Computed values

## WZ AsIn
r2SCAN results
unit-cell volume: 114.0 Å³
number of atoms in the cell: 4

## Ba2O6PtSi (Pnma)
r2SCAN results
volume of the conventional unit cell: 606.4 Å³
number of atoms in the cell: 40
volume per atom: 15.16 Å³

## CaMoN2 (P63/mmc)
r2SCAN results
cell volume: 89.79 Å³
number of formula units Z: 2
volume per atom: 11.22 Å³

## Bi2CaF8 (I4/mmm)
HSE06 results
unit-cell volume: 350.2 Å³
number of atoms in the cell: 22

## Au3Bi2Sn (Cmcm)
r2SCAN+rVV10 results
volume of the unit cell (24 atoms): 584.4 Å³

## Ti4CN3 (Cmmm)
SevenNet-l3i5 (machine-learned potential) results
volume of the conventional unit cell: 156.1 Å³
number of atoms in the cell: 16

## Al3GaO6 (R-3)
SevenNet-l3i5 (machine-learned potential) results
volume of the unit cell (hexagonal axes): 287.3 Å³
number of atoms in the cell: 30

## CuLiSb (F-43m)
r2SCAN results
unit cell volume: 217.0 Å³
number of atoms in the cell: 12

## GeS2Sn (C2/m)
HSEsol results
volume of the conventional unit cell: 345.5 Å³
number of formula units Z: 4
volume per atom: 21.59 Å³

## FeNi4Pt2 (R-3m)
MACE-MPA-0 (machine-learned potential) results
conventional cell volume (hexagonal axes): 268.3 Å³
number of formula units Z: 3
volume per atom: 12.78 Å³

## AgF6KNi (F-43m)
r2SCAN+U results
volume of the unit cell: 523.4 Å³
number of atoms in the cell: 36

## LaCuGa6 (P4/mmm)
PET-OMAD-S (machine-learned potential) results
unit cell volume (8 atoms): 145.9 Å³

## As2MoTi (P21/m)
r2SCAN results
unit cell volume (Z = 2): 134.2 Å³

## Br3ITi2 (Pmn21)
r2SCAN+rVV10 results
unit cell volume: 337.3 Å³
number of formula units Z: 2
volume per atom: 28.11 Å³

## CGe3 (R3m)
PBE results
unit cell volume (hexagonal axes): 213.8 Å³
number of atoms in the cell: 12

## N6NbTa5 (P-62m)
SevenNet-l3i5 (machine-learned potential) results
unit cell volume: 139.1 Å³
number of atoms in the cell: 12
volume per atom: 11.59 Å³

## wolframite-type MoNiO4 (P2/c)
HSEsol results
remark: not the ground state
unit cell volume: 123.0 Å³
number of formula units Z: 2
volume per atom: 10.25 Å³

## GeNiPdSi (Pmc21)
PBEsol results
unit-cell volume (Z = 2): 110.7 Å³

## Ba4SiGeTe8 (Pm)
HSE06 results
volume of the unit cell: 538.0 Å³
number of formula units Z: 1

## γ-InSe (R3m)
PBE+D3(BJ) results
unit cell volume (hexagonal axes): 350.3 Å³
number of atoms in the cell: 12

## beta-AsLiO5V
r2SCAN+U results
volume of the unit cell (32 atoms): 363.2 Å³

## B3InP2Sb2 (C2)
LDA results
cell volume V (16 atoms): 273.6 Å³
volume per atom: 17.10 Å³

## InLi5 (C2/m)
r2SCAN results
cell volume (Z = 2): 221.6 Å³
volume per atom: 18.47 Å³

## Co6SnO8 (I4/mmm)
PBE+U results
conventional cell volume (30 atoms): 414.0 Å³
volume per atom: 13.80 Å³